r2SCAN+rVV10 predicts that Ge6W8Mo3As6Te5Se2S15 [P3] has a V/N of 21.7 Å^3/atom.
DFT-r2SCAN predicts that Fe-langasite Sr3Fe3Si2SbO14 (parallel (FM) spin order) (remark: doubtful: the cell isn't fully relaxed) has a V/N of 13.5 Å^3/atom.
rVV10 predicts that MgAuPtAl [F-43m] has a V/N of 16.3 Å^3/atom.
MACE-MPA-0 (machine-learned potential) predicts that Pt2PdTeSe5 [Cm] (remark: doubtful: it relaxed to a cell whose proportions differ from the given one's by over 8%) has a V/N of 23.2 Å^3/atom.